Simulation summary

Task: estimate the PET-MAD-S 1.6 (machine-learned potential) result for GaAl7As4Sb4 (space group Cm).
Answer: volume of the unit cell 834.2 Å³, number of formula units Z 2 and volume per atom 26.07 Å³

Q: What does r2SCAN meta-GGA give for Er$_3$GaO (space group Pm-3m, no. 221)?
A: The volume of the unit cell (5 atoms) is 101.4 Å³.

Q: What does r2SCAN meta-GGA give for Li$_2$Rh$_6$B$_3$ (space group P-6m2, no. 187)?
A: The volume of the unit cell (11 atoms) is 122.3 Å³.

Task: estimate the r2SCAN meta-GGA result for SrTi$_2$H$_6$ (space group R-3m, no. 166).
Answer: volume of the unit cell (hexagonal axes) 514.1 Å³, number of formula units Z 6 and volume per atom 9.520 Å³